First-principles data

K2ErPuTe4 in P2/m was studied in r2SCAN+rVV10 shifted to the HSE06 gap, where its principal refractive index at 589 nm (axis nearly normal to the ab plane) equals 2.42, its n (λ = 589 nm, E at 6° to a) equals 2.81 and its n$_b$(589 nm) equals 2.82.

Within r2SCAN shifted to the HSE06 gap, GeIrTe in P2$_1$, no. 4 is found to have a n (λ = 589 nm, E at 15° to c) of 4.87, a n$_b$(589 nm) of 5.06 and a n (λ = 589 nm, E at 39° to a) of 5.08.

Ba$_2$GeO$_2$Te$_2$ in P2$_1$/m, no. 11 was studied in r2SCAN+rVV10 shifted to the HSE06 gap, where its n$_b$(589 nm) equals 2.39, its RI (589 nm, ⊥ bc plane) equals 2.45 and its n$_c$(589 nm) equals 3.33.

MnNaP in P4/nmm, no. 129 was studied in r2SCAN shifted to the HSE06 gap, where its ordinary-ray index of refraction at a wavelength of 589 nm equals 3.61 and its n$_c$(589 nm) equals 2.95.